Formula  Symmetry  Theory  Result
monoclinic Bi3Sb2SeY6  C2/m  r2SCAN+rVV10  real part of the dielectric constant at a wavelength of 633 nm 9.8; imaginary part of the dielectric function at 633 nm 12
Sr2TaVO6  I4/m  r2SCAN+U  phonon cutoff frequency 841 1/cm; mean phonon frequency 326 1/cm; θD (from mean phonon frequency) 625 K; largest phonon DOS gap 62 1/cm; zero-point energy (ZPE) 60.6 meV/atom; gravimetric heat capacity at constant volume (298 K) 0.394 kJ/(kg K)
tetragonal Pd2Sc2Sn  P4/mbm  r²SCAN  total DOS at the Fermi energy calculated with SOC 0.57 per eV per atom
trigonal Au2Ga3  P-3m1  r²SCAN  unscreened Drude ħω_p 8.00 eV; minimum Drude plasma frequency over polarization directions 7.56 eV; lowest plasmon energy 11.44 eV; negative of the ratio of the real to the imaginary part of the permittivity at 633 nm 1.4; solar absorptance αs (opaque) 18 %; visible light transmittance of a 10 nm film 19 %